First-principles data

Compound; Symmetry; Theory; Result
SiCO4; P21; SevenNet-0 (machine-learned potential); unit cell volume (12 atoms) 133.1 Å³
In3GaNP2As; Pm, no. 6; DFT (PBEsol); "unit cell volume (8 atoms) 173.9 Å³; volume per atom 21.73 Å³"
Rb6PbO5; I4mm, no. 107; WC; "unit cell volume 500.7 Å³; number of atoms in the cell 24"
LaCrTiO6; P-31c, no. 163; r2SCAN+U; "unit cell volume 227.3 Å³; number of formula units Z 2; volume per atom 12.63 Å³"
Ta4CoIr3Ge4; Pm; DFT (PBEsol); "unit cell volume 178.4 Å³; number of formula units Z 1"
InAl4Sb5; Imm2, no. 44; DFT-LDA; "unit cell volume 584.4 Å³; number of formula units Z 2; volume per atom 29.22 Å³"
HfNbInAl; P4mm, no. 99; MS2; "unit cell volume 74.60 Å³; number of atoms in the cell 4; volume per atom 18.65 Å³"
Ca3NpO6; R-3, no. 148; r2SCAN+U; unit cell volume (hexagonal axes, Z = 6) 904.2 Å³